Simulation summary

[r2SCAN+rVV10] monoclinic YPaBr8 (P2/c, monoclinic): cell volume = 698.8 Å³, number of formula units Z = 2
[GGA-PBE] PtCdPb (P4/nmm): cell volume = 145.7 Å³, number of atoms in the cell = 6
[r²SCAN] orthorhombic NaEuAsS4 (Ama2, orthorhombic): cell volume = 674.5 Å³, number of formula units Z = 4
[r²SCAN] MgSiF6 (R-3): cell volume (hexagonal axes, 24 atoms) = 267.4 Å³, volume per atom = 11.14 Å³
[r²SCAN] orthorhombic Ba4ZnSi3 (Pmm2, orthorhombic): cell volume = 263.8 Å³, number of formula units Z = 1, volume per atom = 32.98 Å³
[r2SCAN+rVV10] monoclinic Ag3ScZrTe5 (C2/m, monoclinic): cell volume (40 atoms) = 1058 Å³, volume per atom = 26.44 Å³
[r2SCAN+rVV10] RhVS3 (P3): cell volume (80 atoms) = 1326 Å³
[r²SCAN] triclinic AgZnAlTe3 (P1, triclinic): cell volume = 180.3 Å³, number of atoms in the cell = 6
[PET-OMAD-S (machine-learned potential)] orthorhombic Li2GeSe3 (Imm2, orthorhombic): cell volume (12 atoms) = 277.1 Å³
[PET-OMat-S (machine-learned potential)] trigonal Zn3Se2Te (P-3m1, trigonal): cell volume = 125.9 Å³, number of atoms in the cell = 6
[MACE-MPA-0 (machine-learned potential)] hexagonal Y2HfTaZn12 (P-6m2, hexagonal): cell volume (16 atoms) = 269.2 Å³, volume per atom = 16.82 Å³
[MACE-MPA-0 (machine-learned potential)] 2H-AuAlO2 (P6_3/mmc, hexagonal): cell volume (Z = 2) = 91.07 Å³
[HSE12s+SOC] rhombohedral Pb4MgS2Se3 (R-3m, rhombohedral): cell volume (hexagonal axes, 30 atoms) = 786.9 Å³, volume per atom = 26.23 Å³
[r²SCAN] hexagonal Zr2CdC (P6_3/mmc, hexagonal): cell volume (Z = 2) = 146.9 Å³, volume per atom = 18.37 Å³
[HSE] CsLi2F3 (I4/mmm): cell volume = 164.0 Å³, number of atoms in the cell = 12, volume per atom = 13.67 Å³
[LDA] rock-salt KI: cell volume (8 atoms) = 319.7 Å³, volume per atom = 39.96 Å³
[r2SCAN+U] BaSr3Mn4O12 (R-3m): cell volume (hexagonal axes) = 672.0 Å³, number of formula units Z = 3
[SevenNet-l3i5 (machine-learned potential)] orthorhombic Ti3VO8 (Immm, orthorhombic): cell volume = 254.7 Å³, number of atoms in the cell = 24
[GGA-PBEsol] tetragonal RhNiAl2 (P4/mmm, tetragonal): cell volume = 49.90 Å³, number of formula units Z = 1, volume per atom = 12.48 Å³
[HSE] rhombohedral LaYO2 (R-3m, rhombohedral): cell volume (hexagonal axes) = 249.4 Å³, number of formula units Z = 3, volume per atom = 20.78 Å³
[GGA-PBEsol] trigonal SrMn2As2 (P-3m1, trigonal): cell volume = 105.7 Å³, number of atoms in the cell = 5, volume per atom = 21.14 Å³
[r2SCAN+U] triclinic K2MnSi3O8 (P1, triclinic): cell volume = 207.1 Å³, number of formula units Z = 1
[HISS+SOC] cubic In6Ga2PtO8 (Fm-3m, cubic): cell volume = 986.0 Å³, number of formula units Z = 4, volume per atom = 14.50 Å³
[r2SCAN+rVV10] rhombohedral P3Se4 (R-3m, rhombohedral): cell volume (hexagonal axes) = 429.1 Å³, number of atoms in the cell = 21
[PBE+U] monoclinic Tb2VFeO6 (P2_1/c, monoclinic): cell volume (20 atoms) = 233.8 Å³
[r²SCAN] tetragonal MgHgSi2P4 (I-4, tetragonal): cell volume = 335.8 Å³, number of formula units Z = 2
[LDA] monoclinic Co2TiAl4 (Cm, monoclinic): cell volume = 178.7 Å³, number of formula units Z = 2
[GGA-PBEsol] tetragonal Tl3SeO4F (I4/mcm, tetragonal): cell volume (36 atoms) = 659.1 Å³
[HSE] trigonal TiMoNi2Zn2 (P-3m1, trigonal): cell volume = 77.98 Å³, number of formula units Z = 1
[GGA-PBEsol] tetragonal FePd2Ni5 (I4/mmm, tetragonal): cell volume (16 atoms) = 185.8 Å³, volume per atom = 11.61 Å³
[r²SCAN] tetragonal Ti2MoCu2 (I4/mmm, tetragonal): cell volume (10 atoms) = 143.0 Å³, volume per atom = 14.30 Å³
[r²SCAN] ZrTiAs2 (R-3m): cell volume (hexagonal axes, 12 atoms) = 225.8 Å³